Computed values

Q: What does r²SCAN + spin-orbit coupling give for Ag2CdS4Si (No. 121)?
A: The intrinsic carrier concentration ni at T = 900 K is 1.1e+16 per cm³.

Q: What does r²SCAN + spin-orbit coupling give for cubic sodium bismuthide (remark: The undoped crystal's own electrons and holes change the coefficient by 10 μV/K or more up to 10¹⁹ per cm³ at 300 K, up to 10²⁰ at 600 K and up to 10²⁰ at 900 K, and the second set's often at heavier doping and lower temperature too. Those values, of which some even have their sign reversed, hang on the gap, and on giving electrons and holes the same relaxation time. r2SCAN can close a real gap. HSE06 gives these bands no gap)?
A: The intrinsic carrier concentration ni at T = 300 K is 1.2e+18 per cm³, the intrinsic carrier concentration ni at T = 600 K is 4.8e+18 per cm³ and the intrinsic carrier concentration ni at T = 900 K is 1.3e+19 per cm³.

Q: What does HSE06 + spin-orbit coupling give for Cu2MgSe2 (No. 166)?
A: The intrinsic carrier concentration ni at T = 900 K is 9.7e+15 per cm³.